InAlMgO4 (space group #160), +1.5% shear, axes [11-20] and [0001] / r²SCAN+D3(BJ)-ATM / mean electron mass 0.32 m_e
potassium hexahydridoplatinate (K2PtH6) (space group #225) / DFT-r2SCAN / hole mass in the heaviest direction 4.23 mₑ / density-of-states mass of the holes 23.29 mₑ / holes' distance to the next band at their edge 0.33 eV / holes' least distance to the next band, among the states near their edge 0.00 eV / complexity factor of the holes 12.9